{"compound": "CdS(110) (F-43m)/C(110) (Fd-3m) heterojunction", "method": "r2SCAN+rVV10 with HSE06 band edges", "valence band discontinuity ΔEv (positive if higher in CdS) [eV]": -0.20, "conduction band discontinuity ΔEc (positive if higher in CdS) [eV]": -3.39}
{"compound": "Si3N4(10-10) (P63/m)/SrMg2Sb2(10-11) (P-3m1) heterojunction", "method": "r2SCAN+rVV10 with HSE06 band edges", "valence band discontinuity ΔEv (positive if higher in Si3N4) [eV]": -2.28, "conduction band discontinuity ΔEc (positive if higher in Si3N4) [eV]": 2.21}
{"compound": "Sr3P2O8(0001) (R-3m)/InGaSb2(100) (P-4m2) [zincblende (110)] heterojunction", "method": "r2SCAN+rVV10 with HSE06 band edges", "valence band discontinuity ΔEv (positive if higher in Sr3P2O8) [eV]": -0.989, "conduction band discontinuity ΔEc (positive if higher in Sr3P2O8) [eV]": 6.43}
{"compound": "CdSe(110) (F-43m)/AlAs(100) (F-43m) heterojunction", "method": "r2SCAN+rVV10 with HSE06 band edges", "valence band discontinuity ΔEv (positive if higher in CdSe) [eV]": -0.364, "conduction band discontinuity ΔEc (positive if higher in CdSe) [eV]": -0.953}
{"compound": "F-43m GaP(100) on P4/nmm BiOCl(001)", "method": "r2SCAN+rVV10 with HSE06 band edges", "valence band discontinuity ΔEv (positive if higher in GaP) [eV]": 3.08, "conduction band discontinuity ΔEc (positive if higher in GaP) [eV]": 1.93}
{"compound": "P2/c Lu2WO6(001) on P43212 ZnP2(001), fit 2", "method": "r2SCAN+rVV10 with HSE06 band edges", "valence band discontinuity ΔEv (positive if higher in Lu2WO6) [eV]": -2.85, "conduction band discontinuity ΔEc (positive if higher in Lu2WO6) [eV]": -0.235}
{"compound": "C2/c Ta2O5(111) on C2/c GdNbO4(010)", "method": "r2SCAN+rVV10 with HSE06 band edges", "remark": "4f levels left out", "valence band discontinuity ΔEv (positive if higher in Ta2O5) [eV]": 0.95, "conduction band discontinuity ΔEc (positive if higher in Ta2O5) [eV]": 0.45}
{"compound": "CaTe(100) (Fm-3m)/TbVO4(110) (I41/amd) heterojunction", "method": "r2SCAN+rVV10 with HSE06 band edges", "remark": "4f levels left out", "valence band discontinuity ΔEv (positive if higher in CaTe) [eV]": 3.92, "conduction band discontinuity ΔEc (positive if higher in CaTe) [eV]": 1.49}
{"compound": "TlAgTe(001) (Pnma)/InP(111)A (F-43m) heterojunction, lattice match 2", "method": "r2SCAN+rVV10 with HSE06 band edges", "valence band discontinuity ΔEv (positive if higher in TlAgTe) [eV]": 0.547, "conduction band discontinuity ΔEc (positive if higher in TlAgTe) [eV]": 0.0447}
{"compound": "SrZrO3(010) (Pnma)/GaSb(110) (F-43m) heterojunction", "method": "r2SCAN+rVV10 with HSE06 band edges", "valence band discontinuity ΔEv (positive if higher in SrZrO3) [eV]": -3.01, "conduction band discontinuity ΔEc (positive if higher in SrZrO3) [eV]": 1.68}
{"compound": "ZnSnP2(100) (I-42d)/CdS(100) (F-43m) heterojunction, lattice match 2", "method": "r2SCAN+rVV10 with dielectric-dependent hybrid r2SCAN band edges", "remark": "not checked against measurements", "valence band discontinuity ΔEv (positive if higher in ZnSnP2) [eV]": 0.99, "conduction band discontinuity ΔEc (positive if higher in ZnSnP2) [eV]": 0.17}
{"compound": "P4/nmm PbClF(001) on Pa-3 PtP2(100)", "method": "r2SCAN+rVV10 with HSE06 band edges", "valence band discontinuity ΔEv (positive if higher in PbClF) [eV]": -2.25, "conduction band discontinuity ΔEc (positive if higher in PbClF) [eV]": 0.283}
{"compound": "RbHoSe2(10-11) (R-3m)/TiS3(001) (P21/m) heterojunction", "method": "r2SCAN+rVV10 with HSE06 band edges", "remark": "4f levels left out", "valence band discontinuity ΔEv (positive if higher in RbHoSe2) [eV]": 0.42, "conduction band discontinuity ΔEc (positive if higher in RbHoSe2) [eV]": 1.90}
{"compound": "InP(111)A (F-43m)/Bi2Se3(0001) (R-3m) heterojunction, lattice match 2", "method": "r2SCAN+rVV10 with HSE06 band edges", "valence band discontinuity ΔEv (positive if higher in InP) [eV]": 0.881, "conduction band discontinuity ΔEc (positive if higher in InP) [eV]": 2.04}
{"compound": "MoS2(0001) (R3m)/PbF2(111) (Fm-3m) heterojunction", "method": "r2SCAN+rVV10 with HSE06 band edges", "valence band discontinuity ΔEv (positive if higher in MoS2) [eV]": 1.68, "conduction band discontinuity ΔEc (positive if higher in MoS2) [eV]": -2.33}
{"compound": "MoS2(0001) (P63/mmc)/LaAlO3(0001) (R-3c) heterojunction", "method": "r2SCAN+rVV10 with HSE06 band edges", "valence band discontinuity ΔEv (positive if higher in MoS2) [eV]": 1.55, "conduction band discontinuity ΔEc (positive if higher in MoS2) [eV]": -2.25}